{"compound": "RbHg", "space_group": "P-1", "method": "r2SCAN", "DOS within ~0.4 eV of EF [states/eV per atom]": 0.555}
{"compound": "ordered MoTaS1.5Te2.5", "space_group": "P3m1", "method": "r2SCAN", "DOS within ~0.4 eV of EF [states/eV per atom]": 0.348, "spin polarisation in the vicinity of the Fermi level [%]": -5.32, "largest local spin magnetic moment μ_spin [μB]": 0.413}
{"compound": "Ca2MgNi2", "space_group": "C2/m", "system": "Cu on the Mg site, 1 in 7", "method": "HSEsol", "DOS within ~0.4 eV of EF [states/eV per atom]": 0.351}
{"compound": "Pd4NiCuSn2", "space_group": "Pmmm", "system": "Pt on the Pd site (site 1 of 3), 25% Pt", "method": "HSE06", "DOS within ~0.4 eV of EF [states/eV per atom]": 0.279}
{"compound": "Ca2NiAgC", "space_group": "P4/mmm", "system": "Li on the Ni site, 25% Li", "method": "HSE06", "DOS within ~0.4 eV of EF [states/eV per atom]": 0.318}
{"compound": "2H-NbSe2", "space_group": "P63/mmc", "system": "Zr on the Nb site, 1 in 8", "method": "HSE06+D3(BJ)", "remark": "doubtful: the cells may differ in a second way, such as a distortion that only some of them made, so their differences needn't come from the stated change", "DOS within ~0.4 eV of EF [states/eV per atom]": 0.437}
{"compound": "Ba2Ru7O18", "space_group": "P-1", "system": "S on the O site (site 8 of 9), 1 in 18", "method": "AM05", "DOS within ~0.4 eV of EF [states/eV per atom]": 0.722, "spin polarisation in the vicinity of the Fermi level [%]": -0.75, "total magnetic moment per cell [μB]": 0.461, "largest local spin magnetic moment μ_spin [μB]": 0.339}
{"compound": "HfRhPb", "space_group": "Pnma", "system": "+1.5% uniaxial strain along [100]", "method": "N12", "DOS within ~0.4 eV of EF [states/eV per atom]": 0.588}
{"compound": "CoS", "space_group": "F-43m", "method": "r2SCAN", "DOS within ~0.4 eV of EF [states/eV per atom]": 1.054, "largest normal-mode wavenumber at the simulation cell's Brillouin-zone center [cm⁻¹]": 405.5}
{"compound": "Pt3Ni5Ge3Si5", "space_group": "Cm", "method": "r2SCAN", "DOS within ~0.4 eV of EF [states/eV per atom]": 0.301}
{"compound": "InAl2N2As", "space_group": "P3m1", "method": "AM05", "DOS within ~0.4 eV of EF [states/eV per atom]": 0.203}
{"compound": "VO2(R)", "method": "WC", "DOS within ~0.4 eV of EF [states/eV per atom]": 0.532, "spin polarisation in the vicinity of the Fermi level [%]": 85.86, "largest local spin magnetic moment μ_spin [μB]": 1.019}
{"compound": "AlRh6Si4", "space_group": "P-6m2", "method": "r2SCAN", "DOS within ~0.4 eV of EF [states/eV per atom]": 0.370}
{"compound": "SrPdGa", "space_group": "P-62m", "method": "r2SCAN+SOC", "DOS within ~0.4 eV of EF [states/eV per atom]": 0.491}
{"compound": "rock-salt GaTe", "space_group": "Fm-3m", "method": "PBEsol", "remark": "doubtful", "DOS within ~0.4 eV of EF [states/eV per atom]": 0.453}
{"compound": "Pd3B", "space_group": "Pnma", "system": "Cu substituting for Pd (13-fold site), 1 in 24", "method": "HSE03", "DOS within ~0.4 eV of EF [states/eV per atom]": 0.299}